r²SCAN+U shifted to the HSE06 gap run on monoclinic K₂VF₅·H₂O [No. 15] finished: photon energy hν at the 1 per micron onset of direct absorption = 6.95 eV, theoretical energy difference ΔE (absorption onset minus band gap) = 3.37 eV, photon energy hν at the 10 per micron onset of direct absorption = 7.47 eV, 589 nm absorption coefficient due to k-conserving transitions = 0.00 per μm, ideal solar cell efficiency η (thickness L = 0.5 μm, direct absorption) = 0.1 %
r²SCAN+rVV10 shifted to the HSE06 gap run on triclinic NbH₁₀C₄OS₂Cl₃ [No. 1] finished: photon energy hν at the 1 per micron onset of direct absorption = 3.25 eV, theoretical energy difference ΔE (absorption onset minus band gap) = 0.09 eV, photon energy hν at the 10 per micron onset of direct absorption = 3.84 eV, 589 nm absorption coefficient due to k-conserving transitions = 0.00 per μm, ideal solar cell efficiency η (thickness L = 0.5 μm, direct absorption) = 1.2 %
r²SCAN+rVV10 shifted to the HSE06 gap run on triclinic C₈H₁₈N₃OP [No. 2] finished: photon energy hν at the 1 per micron onset of direct absorption = 6.80 eV, theoretical energy difference ΔE (absorption onset minus band gap) = 0.24 eV, photon energy hν at the 10 per micron onset of direct absorption = 7.52 eV, 589 nm absorption coefficient due to k-conserving transitions = 0.00 per μm, ideal solar cell efficiency η (thickness L = 0.5 μm, direct absorption) = 0.0 %
r²SCAN+U shifted to the HSE06 gap run on monoclinic K₂MoF₅ [No. 15] finished: photon energy hν at the 1 per micron onset of direct absorption = 5.07 eV, theoretical energy difference ΔE (absorption onset minus band gap) = 1.06 eV, 589 nm absorption coefficient due to k-conserving transitions = 0.00 per μm, ideal solar cell efficiency η (thickness L = 0.5 μm, direct absorption) = 0.0 %
r²SCAN+U shifted to the HSE06 gap run on NH4FeMo2O8 [Pnma] finished: photon energy hν at the 1 per micron onset of direct absorption = 3.94 eV, theoretical energy difference ΔE (absorption onset minus band gap) = 0.11 eV, photon energy hν at the 10 per micron onset of direct absorption = 4.23 eV, 589 nm absorption coefficient due to k-conserving transitions = 0.00 per μm, ideal solar cell efficiency η (thickness L = 0.5 μm, direct absorption) = 0.1 %
r²SCAN+U shifted to the HSE06 gap run on triclinic V₂OF₅ [No. 1] finished: photon energy hν at the 1 per micron onset of direct absorption = 2.95 eV, theoretical energy difference ΔE (absorption onset minus band gap) = 0.20 eV, photon energy hν at the 10 per micron onset of direct absorption = 3.05 eV, 589 nm absorption coefficient due to k-conserving transitions = 0.00 per μm, ideal solar cell efficiency η (thickness L = 0.5 μm, direct absorption) = 4.8 %
r²SCAN+rVV10 shifted to the HSE06 gap run on triclinic C₄H₁₈N₂O₉P₂ [No. 2] finished: photon energy hν at the 1 per micron onset of direct absorption = 7.92 eV, theoretical energy difference ΔE (absorption onset minus band gap) = 0.50 eV, photon energy hν at the 10 per micron onset of direct absorption = 8.98 eV, 589 nm absorption coefficient due to k-conserving transitions = 0.00 per μm, ideal solar cell efficiency η (thickness L = 0.5 μm, direct absorption) = 0.0 %
r²SCAN+rVV10 shifted to the HSE06 gap run on monoclinic Rb₂NpI₂Cl₄ [No. 12] finished: photon energy hν at the 1 per micron onset of direct absorption = 3.10 eV, theoretical energy difference ΔE (absorption onset minus band gap) = 0.17 eV, photon energy hν at the 10 per micron onset of direct absorption = 3.83 eV, 589 nm absorption coefficient due to k-conserving transitions = 0.00 per μm, ideal solar cell efficiency η (thickness L = 0.5 μm, direct absorption) = 2.7 %
r²SCAN shifted to the HSE06 gap + spin-orbit coupling run on tetragonal Fr₃Mg₂F₇ [No. 139] finished: photon energy hν at the 1 per micron onset of direct absorption = 7.13 eV, theoretical energy difference ΔE (absorption onset minus band gap) = 0.18 eV, photon energy hν at the 10 per micron onset of direct absorption = 8.28 eV, 589 nm absorption coefficient due to k-conserving transitions = 0.00 per μm, ideal solar cell efficiency η (thickness L = 0.5 μm, direct absorption) = 0.0 %
r²SCAN shifted to the HSE06 gap run on KBeScF6 [P21/m] finished: photon energy hν at the 1 per micron onset of direct absorption = 8.89 eV, theoretical energy difference ΔE (absorption onset minus band gap) = 0.21 eV, photon energy hν at the 10 per micron onset of direct absorption = 9.42 eV, 589 nm absorption coefficient due to k-conserving transitions = 0.00 per μm, ideal solar cell efficiency η (thickness L = 0.5 μm, direct absorption) = 0.0 %
r²SCAN shifted to the HSE06 gap run on monoclinic Na₂In₂SiS₆ [No. 9] finished: photon energy hν at the 1 per micron onset of direct absorption = 3.64 eV, theoretical energy difference ΔE (absorption onset minus band gap) = 0.18 eV, photon energy hν at the 10 per micron onset of direct absorption = 4.27 eV, 589 nm absorption coefficient due to k-conserving transitions = 0.00 per μm, ideal solar cell efficiency η (thickness L = 0.5 μm, direct absorption) = 0.8 %
r²SCAN+rVV10 shifted to the HSE06 gap run on rhombohedral ZnBeTe₂ [No. 160] finished: photon energy hν at the 1 per micron onset of direct absorption = 3.15 eV, theoretical energy difference ΔE (absorption onset minus band gap) = 0.55 eV, photon energy hν at the 10 per micron onset of direct absorption = 3.83 eV, 589 nm absorption coefficient due to k-conserving transitions = 0.00 per μm, ideal solar cell efficiency η (thickness L = 0.5 μm, direct absorption) = 2.7 %
r²SCAN shifted to the HSE06 gap run on Na2HoErS4 [P2/m] (remark: 4f levels left out) finished: photon energy hν at the 1 per micron onset of direct absorption = 4.07 eV, theoretical energy difference ΔE (absorption onset minus band gap) = 0.84 eV, photon energy hν at the 10 per micron onset of direct absorption = 4.13 eV, 589 nm absorption coefficient due to k-conserving transitions = 0.00 per μm, ideal solar cell efficiency η (thickness L = 0.5 μm, direct absorption) = 0.0 %
r²SCAN shifted to the HSE06 gap run on tetragonal LiLuOSe [No. 129] finished: photon energy hν at the 1 per micron onset of direct absorption = 4.17 eV, theoretical energy difference ΔE (absorption onset minus band gap) = 0.80 eV, photon energy hν at the 10 per micron onset of direct absorption = 4.35 eV, 589 nm absorption coefficient due to k-conserving transitions = 0.00 per μm, ideal solar cell efficiency η (thickness L = 0.5 μm, direct absorption) = 0.0 %
r²SCAN shifted to the HSE06 gap run on trigonal Cs₃SrCa₂F₉ [No. 164] finished: photon energy hν at the 1 per micron onset of direct absorption = 8.98 eV, theoretical energy difference ΔE (absorption onset minus band gap) = 0.04 eV, photon energy hν at the 10 per micron onset of direct absorption = 9.84 eV, 589 nm absorption coefficient due to k-conserving transitions = 0.00 per μm, ideal solar cell efficiency η (thickness L = 0.5 μm, direct absorption) = 0.0 %
r²SCAN+U+rVV10 shifted to the HSE06 gap run on trigonal Ga₂VBr₂Cl₆ [No. 147] finished: photon energy hν at the 1 per micron onset of direct absorption = 4.30 eV, theoretical energy difference ΔE (absorption onset minus band gap) = 0.16 eV, photon energy hν at the 10 per micron onset of direct absorption = 6.27 eV, 589 nm absorption coefficient due to k-conserving transitions = 0.00 per μm, ideal solar cell efficiency η (thickness L = 0.5 μm, direct absorption) = 0.0 %
r²SCAN shifted to the HSE06 gap run on orthorhombic Na₂HgGeO₄ [No. 31] finished: photon energy hν at the 1 per micron onset of direct absorption = 3.18 eV, theoretical energy difference ΔE (absorption onset minus band gap) = 0.34 eV, photon energy hν at the 10 per micron onset of direct absorption = 3.62 eV, 589 nm absorption coefficient due to k-conserving transitions = 0.00 per μm, ideal solar cell efficiency η (thickness L = 0.5 μm, direct absorption) = 2.6 %
r²SCAN shifted to the HSE06 gap run on monoclinic Na₃AlS₃ [No. 14] finished: photon energy hν at the 1 per micron onset of direct absorption = 4.57 eV, theoretical energy difference ΔE (absorption onset minus band gap) = 0.34 eV, photon energy hν at the 10 per micron onset of direct absorption = 5.18 eV, 589 nm absorption coefficient due to k-conserving transitions = 0.00 per μm, ideal solar cell efficiency η (thickness L = 0.5 μm, direct absorption) = 0.0 %
r²SCAN+rVV10 shifted to the HSE06 gap run on Cs3DyY2S6 [C2/m] (remark: 4f levels left out) finished: photon energy hν at the 1 per micron onset of direct absorption = 3.63 eV, theoretical energy difference ΔE (absorption onset minus band gap) = 0.59 eV, photon energy hν at the 10 per micron onset of direct absorption = 3.79 eV, 589 nm absorption coefficient due to k-conserving transitions = 0.00 per μm, ideal solar cell efficiency η (thickness L = 0.5 μm, direct absorption) = 0.7 %
r²SCAN shifted to the HSE06 gap run on orthorhombic MgP₈N₁₄ [No. 63] finished: photon energy hν at the 1 per micron onset of direct absorption = 6.06 eV, theoretical energy difference ΔE (absorption onset minus band gap) = 0.76 eV, photon energy hν at the 10 per micron onset of direct absorption = 6.49 eV, 589 nm absorption coefficient due to k-conserving transitions = 0.00 per μm, ideal solar cell efficiency η (thickness L = 0.5 μm, direct absorption) = 0.0 %
r²SCAN shifted to the HSE06 gap run on monoclinic Rb₃KTl₂F₆ [No. 12] finished: photon energy hν at the 1 per micron onset of direct absorption = 5.46 eV, theoretical energy difference ΔE (absorption onset minus band gap) = 0.46 eV, photon energy hν at the 10 per micron onset of direct absorption = 5.53 eV, 589 nm absorption coefficient due to k-conserving transitions = 0.00 per μm, ideal solar cell efficiency η (thickness L = 0.5 μm, direct absorption) = 0.0 %
r²SCAN shifted to the HSE06 gap run on tetragonal Ba₃Er₂O₅Cl₂ [No. 139] (remark: 4f levels left out) finished: photon energy hν at the 1 per micron onset of direct absorption = 6.04 eV, theoretical energy difference ΔE (absorption onset minus band gap) = 0.82 eV, photon energy hν at the 10 per micron onset of direct absorption = 6.45 eV, 589 nm absorption coefficient due to k-conserving transitions = 0.00 per μm, ideal solar cell efficiency η (thickness L = 0.5 μm, direct absorption) = 0.0 %
r²SCAN+U shifted to the HSE06 gap run on orthorhombic KMgMoF₆ [No. 74] finished: photon energy hν at the 1 per micron onset of direct absorption = 4.91 eV, theoretical energy difference ΔE (absorption onset minus band gap) = 1.15 eV, photon energy hν at the 10 per micron onset of direct absorption = 7.92 eV, 589 nm absorption coefficient due to k-conserving transitions = 0.00 per μm, ideal solar cell efficiency η (thickness L = 0.5 μm, direct absorption) = 0.0 %
r²SCAN shifted to the HSE06 gap run on rhombohedral CsNa₂TlF₆ [No. 146] finished: photon energy hν at the 1 per micron onset of direct absorption = 5.52 eV, theoretical energy difference ΔE (absorption onset minus band gap) = 0.20 eV, photon energy hν at the 10 per micron onset of direct absorption = 6.11 eV, 589 nm absorption coefficient due to k-conserving transitions = 0.00 per μm, ideal solar cell efficiency η (thickness L = 0.5 μm, direct absorption) = 0.0 %